Simulation summary

MEAM (force field) predicts that orthorhombic Mn₂FeNi (space group Cmmm, no. 65) has a cell volume V (Z = 2) of 95.42 Å³. HSE06 gives orthorhombic In₂STe₂ (space group Imm2, no. 44) a cell volume V of 343.0 Å³, a number of atoms in the cell of 10 and a volume per atom of 34.30 Å³. HSE06+D3 gives In2TeSe2 (space group R-3m) a cell volume V (hexagonal axes, Z = 3) of 385.4 Å³ and a volume per atom of 25.69 Å³. PBE predicts that monoclinic PdNi₃Ge₄ (space group Pm, no. 6) has a unit cell volume (8 atoms) of 117.7 Å³. r2SCAN predicts that cubic InTaF₆ (space group Fm3̄m, no. 225) has a volume of the conventional unit cell (32 atoms) of 822.4 Å³. r2SCAN+U gives CaZnNiF6 (space group P42nm) a unit-cell volume (18 atoms) of 228.6 Å³. PBEsol gives L12 Mg₃In (space group Pm3̄m, no. 221) a conventional cell volume of 88.24 Å³ and a number of formula units Z of 1. SOGGA11 predicts that orthorhombic TiFeH (space group Pmma, no. 51) has a unit-cell volume (6 atoms) of 59.12 Å³.